With DFT (r2SCAN), we obtain for Sr3IrAsH5 (P-6, No. 174) a magnetic moment of 0.00 μB/formula unit.

With DFT (PBEsol), we obtain for Sc4Te2Se (R-3m, No. 166) (remark: the magnetic order is undecided) a net moment of 0.72 μB/formula unit.

Calculations on MgLi5Mn3Ni3 (Imm2, No. 44) with DFT (r2SCAN) (remark: another spin order may be lower) yield a total spin moment per formula unit of 13.09 μB.

Calculations on WNF3 (Imm2, No. 44) with r2SCAN+U+rVV10 yield a net magnetic moment per formula unit of 0.00 μB.

Calculations on Mn3N4 (Fd-3m) with DFT (r2SCAN) yield a magnetic moment per formula unit of 9.00 μB.

With rev-vdW-DF2, we obtain for Fe3InSn2 (P6/mmm, No. 191) (remark: not the ground state) a total magnetic moment of 5.12 μB per formula unit.

Calculations on AcRhSb (Pnma) with DFT (r2SCAN) yield a total spin moment of 0.00 μB/formula unit.

Calculations on TiFeO3 (R3c) with hybrid DFT (HSE06) yield a total spin moment of 0.00 μB/formula unit.